First-principles data

compound, space group, system, theory, remark, result
Sr3Pd8Pt, "R-3m, No. 166", -, DFT (r2SCAN), -, interband ε2 (0.5 eV) 64; interband ε2 (0.75 eV) 38; interband ε2 (1 eV) 43; interband ε2 (1.25 eV) 37; interband ε2 (1.5 eV) 24; interband ε2 (2 eV) 19
Y8Ni2S, C2/m, -, DFT (r2SCAN), -, mean Bader charge (Y) 0.86 e; mean Bader charge (Ni) -2.57 e; mean Bader charge (S) -1.77 e
a-HfO2 with a crystalline Hf3V overlayer, -, -, r2SCAN with HSE06 band edges, a learned potential made the glass; doubtful, hole barrier 4.303 eV
BiSb3S6, "P21/m, No. 11", -, r2SCAN+rVV10 shifted to the HSE06 gap, -, refractive index at 589 nm (at 37° from c) 3.55; refractive index at 589 nm (along b) 4.37; refractive index at 589 nm (at 48° from a) 4.38
Li5Fe3Sb2O10, "P1, No. 1", -, r2SCAN+U, -, volume 10.3 Å³ per atom
Ta3NbCo12, "Cmmm, No. 65", "neutral V_Co (site 4 of 4), 32-atom cell", DFT (r2SCAN), -, density of states within about 0.4 eV of the Fermi level 0.914 states/eV per atom
SrZn2As2, "I4/mmm, No. 139", -, DFT (r2SCAN), -, bulk over shear modulus 3.09; longitudinal sound speed 3.79 km/s; transverse sound speed 1.80 km/s; mean sound speed 2.03 km/s; Debye temperature 216 K; minimum lattice thermal conductivity 0.53 W/(m K)
Ag3Mg2(PO4)3, "C2/c, No. 15", -, DFT (r2SCAN), -, energy above hull 3 meV/atom; cohesive energy 4.83 eV/atom; density 4.80 g/cm³
Mn5NiSn2N2, "I4/mmm, No. 139", -, DFT (r2SCAN), -, magnetic moment 1.72 μB per atom
Ni14RhPt, "Amm2, No. 38", -, DFT (r2SCAN), -, magnetic moment 0.72 μB per atom
Sr4Nb2O9, "P63/m, No. 176", "F_O, site 6h at 0.45 0.04 0.25", r2SCAN with HSE06 band edges, -, zero phonon line (hole capture at charge 0) 4.20 eV; relaxation energy (hole capture at charge 0) 1.38 eV; mean phonon energy (hole capture at charge 0) 59 meV; lower bound on the Huang Rhys factor (hole capture at charge 0) 23.2; emission peak if radiative (hole capture at charge 0) 2.83 eV
Y2TiIn2, "Immm, No. 71", -, SevenNet-l3i5 (machine-learned potential), -, shear modulus (Hill average) 18.96 GPa; Young's modulus (Hill average) 51.67 GPa; Poisson's ratio (Hill average) 0.363; longitudinal speed of sound in a polycrystal 3.905 km/s; transverse speed of sound in a polycrystal 1.812 km/s; elastic Debye temperature 204.6 K